Calculated properties

According to r2SCAN, Zr<sub>2</sub>Rh<sub>3</sub>Au (space group P-3m1) has an interband ε2 (3 eV) of 19 and an interband ε2 (5 eV) of 13.